formula, space group, case, functional, result
BaSiTeO₆, P312, 600 K, DFT (r2SCAN), v_median of heat carriers along the axis of smallest κ 2.0 km s⁻¹; median τ of heat-carrying phonons along the direction of lowest κ 6.7 ps
ordered Sb₂Se₁.₂₅S₀.₂₅Te₁.₅, Cm, -, r2SCAN+D3(BJ), CBM effective mass 0.17 m_0